tetragonal Pd12InSn3 (P4/mmm) was studied in r2SCAN, where its interband ε2 at 0.5 eV equals 37, its interband ε2 at 0.75 eV equals 29, its interband ε2 at 1 eV equals 32, its interband ε2 at 1.25 eV equals 46, its interband ε2 at 1.5 eV equals 51 and its interband ε2 at 2 eV equals 30.

RbK2SnSb3 (Cm) was studied in r2SCAN+rVV10, where its interband ε2 at 0.5 eV equals 1.3, its interband ε2 at 0.75 eV equals 0.86, its interband ε2 at 1 eV equals 0.72, its interband ε2 at 1.25 eV equals 2.2, its interband ε2 at 1.5 eV equals 3.1 and its interband ε2 at 2 eV equals 5.9.

Within r2SCAN, CaCo2Ga2B (P4/mmm) is found to have an interband ε2 at 3 eV of 14 and an interband ε2 at 5 eV of 9.7.

ScZnGa2 (Cmcm) was studied in r2SCAN, where its interband ε2 at 3 eV equals 24 and its interband ε2 at 5 eV equals 8.6.